{"compound": "CsAgPdF₆", "space_group": "P312, no. 149", "method": "DFT-r2SCAN", "unit cell volume (9 atoms) [Å³]": 187.3}
{"compound": "La₂FeTe₄", "space_group": "P1̄, no. 2", "method": "r2SCAN+rVV10", "unit cell volume (Z = 4) [Å³]": 943.0}
{"compound": "CuMn₂CrO₆", "space_group": "P1, no. 1", "method": "r2SCAN+U", "unit cell volume [Å³]": 98.70, "number of formula units Z": 1}
{"compound": "Co5Ru2Si", "space_group": "Pbam", "method": "DFT-r2SCAN", "unit cell volume [Å³]": 188.6, "number of formula units Z": 2}
{"compound": "CaTi₃N₄", "space_group": "C2/m, no. 12", "method": "DFT-r2SCAN", "unit cell volume [Å³]": 167.2, "number of atoms in the cell": 16}
{"compound": "RuCuSn", "space_group": "P4/nmm, no. 129", "method": "DFT-PBEsol", "unit cell volume (Z = 2) [Å³]": 90.71}
{"compound": "Sr3GeO", "space_group": "Pnma", "method": "DFT-r2SCAN", "unit cell volume [Å³]": 515.6, "number of atoms in the cell": 20, "volume per atom [Å³]": 25.78}
{"compound": "cubic perovskite BaTiO₃", "method": "DFT (LDA)", "unit cell volume [Å³]": 61.82, "number of atoms in the cell": 5}
{"compound": "Mg₆Ti₉N₁₆", "space_group": "R3̄m, no. 166", "method": "DFT-r2SCAN", "unit cell volume (hexagonal axes, 93 atoms) [Å³]": 934.7, "volume per atom [Å³]": 10.05}
{"compound": "Ba₅TbTe₃", "space_group": "Cm, no. 8", "method": "DFT-r2SCAN", "unit cell volume (18 atoms) [Å³]": 893.2}
{"compound": "WCu₆Al₅", "space_group": "Cmmm, no. 65", "method": "SG4", "unit cell volume [Å³]": 315.7, "number of formula units Z": 2}
{"compound": "VWIr₂", "space_group": "Cmmm, no. 65", "method": "DFT-r2SCAN", "unit cell volume (Z = 2) [Å³]": 114.6}
{"compound": "In₃GaNAs₃", "space_group": "P1, no. 1", "method": "DFT-r2SCAN", "unit cell volume [Å³]": 187.5, "number of formula units Z": 1}
{"compound": "Co₂CrN₃", "space_group": "Imm2, no. 44", "method": "DFT-r2SCAN", "unit cell volume [Å³]": 120.0, "number of formula units Z": 2}
{"compound": "InGaSe2", "space_group": "P4/mmm", "method": "DFT-PBEsol", "unit cell volume [Å³]": 92.91, "number of formula units Z": 1}
{"compound": "Ga₄Al₃P₇", "space_group": "R3m, no. 160", "method": "DFT-PBEsol", "unit cell volume (hexagonal axes) [Å³]": 851.2, "number of formula units Z": 3}
{"compound": "HoIrIn", "space_group": "P6̄2m, no. 189", "method": "DFT-r2SCAN", "unit cell volume [Å³]": 188.1, "number of atoms in the cell": 9}
{"compound": "Li2Ga", "space_group": "P63/mmc", "method": "DFT-PBE", "remark": "doubtful", "unit cell volume [Å³]": 96.79, "number of formula units Z": 2, "volume per atom [Å³]": 16.13}
{"compound": "Y2GeCl2", "space_group": "R-3m", "method": "DFT (LDA)", "unit cell volume (hexagonal axes) [Å³]": 364.2, "number of formula units Z": 3}
{"compound": "Y₂FeN₃", "space_group": "Immm, no. 71", "method": "DFT-r2SCAN", "unit cell volume (12 atoms) [Å³]": 151.6, "volume per atom [Å³]": 12.63}
{"compound": "Lu(NH3)I3", "space_group": "Pm", "method": "r2SCAN+D3", "unit cell volume (Z = 1) [Å³]": 208.2, "volume per atom [Å³]": 26.02}
{"compound": "pentahydrite (MgSO₄·5H₂O)", "method": "r2SCAN+rVV10", "unit cell volume [Å³]": 348.6, "number of formula units Z": 2, "volume per atom [Å³]": 8.300}
{"compound": "CsPuGeSe4", "space_group": "P-1", "method": "r2SCAN+rVV10", "unit cell volume (Z = 2) [Å³]": 435.3}
{"compound": "La₇ReBr₁₂", "space_group": "R3̄, no. 148", "method": "r2SCAN+rVV10", "unit cell volume (hexagonal axes) [Å³]": 8621, "number of formula units Z": 12}
{"compound": "Ru4B", "space_group": "P-3m1", "method": "DFT-r2SCAN", "unit cell volume [Å³]": 61.30, "number of formula units Z": 1, "volume per atom [Å³]": 12.26}
{"compound": "SnS₂", "space_group": "R3̄m, no. 166", "method": "PET-MAD-S 1.6+D3(BJ) (machine-learned potential)", "unit cell volume (hexagonal axes) [Å³]": 619.1, "number of formula units Z": 9}
{"compound": "SbClF₁₀", "space_group": "Pbcm, no. 57", "method": "r2SCAN+rVV10", "unit cell volume (Z = 4) [Å³]": 683.5}
{"compound": "HfSiCSn", "space_group": "P3m1, no. 156", "method": "DFT-r2SCAN", "unit cell volume [Å³]": 150.8, "number of atoms in the cell": 8}
{"compound": "Mg3HgTe2Se2", "space_group": "Cmm2", "method": "DFT-r2SCAN", "unit cell volume [Å³]": 486.6, "number of atoms in the cell": 16, "volume per atom [Å³]": 30.41}
{"compound": "Ag", "space_group": "Fm-3m", "method": "EAM (force field)", "unit cell volume [Å³]": 68.42, "number of atoms in the cell": 4}
{"compound": "Ta₃VW₂N₆", "space_group": "Pmm2, no. 25", "method": "DFT-r2SCAN", "unit cell volume (12 atoms) [Å³]": 123.4}
{"compound": "TiPdGe", "space_group": "P-62m", "method": "DFT-r2SCAN", "unit cell volume (9 atoms) [Å³]": 139.9}